Li substituting for Au in trigonal In2Au2Sn (#164) (1 in 12) was studied in DFT (r2SCAN), where its DOS within ~0.4 eV of E_F equals 0.364 states/eV per atom.

monoclinic CrRu2Ir6 (#12) was studied in DFT (r2SCAN), where its ρ_calc equals 18.84 g/cm3, its nearest-neighbor distance averaged over all atoms equals 2.633 Å, its lattice parameter a equals 14.05 Å, its length of lattice vector b equals 2.707 Å, its cell length c equals 6.717 Å and its angle between the a and c axes of the conventional cell equals 103.8 °.